Calculated properties

GeAsP [P21], at 300 K / r2SCAN+rVV10 / lattice contribution to the thermal conductivity parallel to a: 20 W/(m K) / lattice thermal conductivity along [010]: 20 W/(m K) / c-axis phonon thermal conductivity kph: 4.2 W/(m K)
AlTaO₄ [Pnc2], temp. 600 K / r2SCAN meta-GGA / lattice contribution to the thermal conductivity parallel to a: 4.5 W/(m K) / lattice thermal conductivity along [010]: 4.2 W/(m K) / c-axis phonon thermal conductivity kph: 3.2 W/(m K)